## SrTiO3 (P4mm)
AM05 results
unit cell volume (Z = 1): 59.53 Å³